First-principles data

Compound	Space group	Method	Result
InB5As6	No. 6	DFT-PBEsol	unit cell volume (12 atoms) 188.1 Å³
CH2ClI	Pna21	PET-MAD-S 1.6+D3(BJ) (machine-learned potential)	unit cell volume 790.7 Å³; number of atoms in the cell 40